DFT results

compound; space group; case; theory; remark; γ_el [mJ/(mol K²)]
AuNi2Zn; I-4m2; -; PBEsol+DMFT; -; 14.248
MgLa2Co2; Cmmm; -2.4% axial strain in the [001] direction; PBEsol+DMFT; -; 18.915
Ba4Ir3RhSb4F4; I-42m; -; PBEsol+DMFT; -; 17.89
ordered Zr0.5Ti0.5Te2; P2/m; shear strain of +5.4% between the [010] and [100] directions; PBEsol+DMFT; -; 2.694
HfRu2In; P4/mmm; -; PBEsol+DMFT; -; 5.616
(001)-oriented MnAl2Ge surface; Cmcm; 7.9 Å thick; PBEsol+DMFT; -; 9.772
Nb3B2; P4/mbm; +1% axial strain in the [110] direction; PBEsol+DMFT; -; 3.230
Rh4Ni3; Cm; -; PBEsol+DMFT; -; 54.082
(001)-oriented RuAl2 surface; I4/mmm; 8.4 Å thick; PBEsol+DMFT; -; 3.126
PdCuAsO; P4/nmm; +1.5% (001) biaxial strain; PBEsol+DMFT; -; 9.708
TiSe2 (titanium diselenide); P6_3mc; -; PBEsol+DMFT; -; 2.358
(110)-oriented VWGeSi3 surface; P4mm; 4.5 Å thick; PBEsol+DMFT; -; 14.922
CoSc3N; Pm-3m; -; PBEsol+DMFT; -; 34.485
T′-La2CuO4; I4/mmm; +3% biaxial strain in the (110) plane; PBEsol+DMFT; doubtful: the run may have ended in a false, metastable or unconverged electronic or spin state; 2.163
HfZrVTe6; R3; -; PBEsol+DMFT; -; 68.490
V3Fe2; P4/mmm; -; PBEsol+DMFT; -; 29.445
VSSe; P63mc; -; PBEsol+DMFT; -; 13.242
PdNiTe; Pnma; -; PBEsol+DMFT; -; 4.152
Co6Al; R-3; -; PBEsol+DMFT; -; 233.66
B19 VPt; Pmma; -; PBEsol+DMFT; -; 6.556
VFeCoAg; Pmmm; -; PBEsol+DMFT; -; 31.764
Ti2CdAu; P4mm; superlattice with a 1 + 1 repeat; PBEsol+DMFT; -; 4.952
Nb3S3SeTe2; Cm; -; PBEsol+DMFT; -; 22.509
Mo4N3; I4/mmm; -; PBEsol+DMFT; -; 19.782
La2CoAg3Si4; C222; -; PBEsol+DMFT; not the ground state; 41.18
Hf3NbNi2; Fmm2; -; PBEsol+DMFT; -; 14.478
(100)-oriented ScNi2P2 surface; I4/mmm; 5.6 Å thick; PBEsol+DMFT; -; 7.380
Hf5Co4Zn; P4/mmm; (110) surface, 6.7 Å film; PBEsol+DMFT; -; 21.30
RhCo3Ni2Ga6; I4/mmm; -; PBEsol+DMFT; -; 30.50
HfAuNiCu; Pmmm; -; PBEsol+DMFT; -; 10.276
Nb6Pd7; R-3m; -; PBEsol+DMFT; -; 43.73
Ti8N3O2; C2/m; -; PBEsol+DMFT; -; 21.52